Computed values

Q: What does r²SCAN give for cubic double perovskite barium zinc tungstate?
A: The unit-cell volume (40 atoms) is 537.2 Å³.

Task: estimate the MACE-MPA-0 (machine-learned potential) result for Ag3Cd2PO6 in C2/m, no. 12.
Answer: unit cell volume 336.5 Å³ and number of formula units Z 2

Task: estimate the r²SCAN result for spinel Y2MgS4.
Answer: cell volume V 1383 Å³ and number of atoms in the cell 56

Q: What does r²SCAN give for stannous metaphosphate in R-3, no. 148?
A: The unit cell volume (hexagonal axes, Z = 3) is 358.6 Å³.

Q: What does r²SCAN give for MgTa2N4 in Cc, no. 9?
A: The volume of the unit cell (28 atoms) is 343.0 Å³.

Q: What does MACE-MPA-0 (machine-learned potential) give for Zn2Cd2SSeTe2 in Pmm2, no. 25?
A: The unit cell volume (8 atoms) is 230.4 Å³.

Q: What does r²SCAN give for KSbS2 in C2/c, no. 15?
A: The unit cell volume (16 atoms) is 477.6 Å³.

Task: estimate the r²SCAN result for Zr3NiCu2Al3 in P-62m, no. 189.
Answer: unit cell volume 146.3 Å³, number of atoms in the cell 9 and volume per atom 16.26 Å³

Task: estimate the HSE result for Cs2AgF6 in I4/mmm, no. 139.
Answer: cell volume (Z = 2) 393.5 Å³

Q: What does GGA-PBEsol give for Ca2LaAsO6 in P21/c?
A: The unit cell volume is 258.4 Å³, the number of formula units Z is 2 and the volume per atom is 12.92 Å³.

Task: estimate the PET-MAD-S 1.6 (machine-learned potential) result for Y3LiCu2 in P4/mmm, no. 123.
Answer: unit cell volume (Z = 1) 133.2 Å³

Q: What does PET-OMAD-S (machine-learned potential) give for fluorite-type strontium difluoride?
A: The cell volume V (Z = 4) is 190.8 Å³.

Q: What does HSE give for ScInSe2 in R-3m, no. 166?
A: The conventional cell volume (hexagonal axes) is 307.6 Å³ and the number of atoms in the cell is 12.

Task: estimate the GGA-PBEsol result for Ag4Pd4Ge in I4/mmm, no. 139.
Answer: cell volume V (18 atoms) 278.2 Å³

Q: What does r2SCAN+rVV10 give for C16H14F2N2O2 in P-1, no. 2?
A: The unit cell volume (72 atoms) is 662.4 Å³.

Task: estimate the r²SCAN result for Sc2NiGa in P4/mmm, no. 123.
Answer: unit cell volume (4 atoms) 68.82 Å³

Task: estimate the r2SCAN+U result for MoSi2O7 in Cm.
Answer: unit cell volume (Z = 4) 624.4 Å³ and volume per atom 15.61 Å³

Task: estimate the rVV10 result for Pd2Ga in Pnma.
Answer: cell volume 185.3 Å³, number of formula units Z 4 and volume per atom 15.44 Å³

Task: estimate the GGA-PBEsol result for AlB2-type scandium diboride.
Answer: unit cell volume (Z = 1) 29.49 Å³

Task: estimate the r²SCAN result for HoMoC2 in Pnma, no. 62.
Answer: cell volume 205.1 Å³ and number of atoms in the cell 16

Q: What does r2SCAN+D3 give for Mn4Nb2O9 in P-3c1 (remark: D3 may have made this false)?
A: The volume of the conventional unit cell is 346.8 Å³, the number of formula units Z is 2 and the volume per atom is 11.56 Å³.

Q: What does CHGNet 0.3.0 (machine-learned potential) give for Ba3FeTa2O9 in P-3m1, no. 164?
A: The cell volume V (15 atoms) is 214.9 Å³.

Q: What does MACE-MPA-0 (machine-learned potential) give for Bi4AsO4Br in C2/m?
A: The volume of the unit cell is 400.2 Å³ and the number of formula units Z is 2.

Task: estimate the r2SCAN+U result for double perovskite Ba2CoMoO6.
Answer: conventional cell volume 532.4 Å³, number of formula units Z 4 and volume per atom 13.31 Å³

Task: estimate the AM05 result for A15 Zr3Sn in Pm-3n, no. 223.
Answer: conventional cell volume 172.6 Å³ and number of atoms in the cell 8

Task: estimate the HSEsol result for orthorhombic calcium zirconium trioxide.
Answer: conventional cell volume (Z = 4) 251.2 Å³

Task: estimate the r2SCAN+U result for FrK2CrO4 in I-42m, no. 121.
Answer: conventional cell volume 323.0 Å³ and number of formula units Z 2

Task: estimate the PET-OMat-S (machine-learned potential) result for manganese metagermanate in R3c, no. 161 (remark: not the ground state).
Answer: unit-cell volume (hexagonal axes) 311.4 Å³ and number of atoms in the cell 30

Q: What does r²SCAN give for ordered Na0.5Li0.5O in P-6m2, no. 187?
A: The unit cell volume is 43.16 Å³ and the number of atoms in the cell is 4.

Task: estimate the PET-OMat-S (machine-learned potential) result for Ag2HfS2Se in C2/m.
Answer: unit-cell volume 568.7 Å³, number of atoms in the cell 24 and volume per atom 23.70 Å³

Task: estimate the r²SCAN result for CeRu2Zn5 in Immm.
Answer: unit-cell volume (Z = 2) 264.6 Å³

Q: What does r²SCAN give for polar Dion–Jacobson phase CsNdNb2O7?
A: The volume of the conventional unit cell is 337.5 Å³, the number of atoms in the cell is 22 and the volume per atom is 15.34 Å³.